- Li2SnF6 (P-31m): r2SCAN+SOC magnitude of the valence-band spin splitting 0.00 meV, valence-band spin-splitting strength αv 0.00 eV Å, conduction-band spin splitting Δc 0.00 meV, coefficient α of the linear-in-k spin splitting in the conduction band 0.00 eV Å